DFT results

With Meep, on r2SCAN, we obtain for Th₂HgN₂ [I4/mmm, No. 139] a 365 nm extinction ratio as a wire-grid polarizer of 17.3 dB and a TM transmittance of the wire-grid polarizer at 365 nm of 71 %.